A S_O-Nb_Hf pair in monoclinic HfO2 (space group P21/c, no. 14) was studied in PBE0 (remark: some electrons of Nb_Hf–S_O(-2) may be the host's own; a level of Nb_Hf–S_O may be missing), where its association energy ((Nb_Hf-S_O)^{-2} formed from Nb_Hf^{-1} + S_O^{-1}, energy cost of separating the pair) equals 0.64 eV.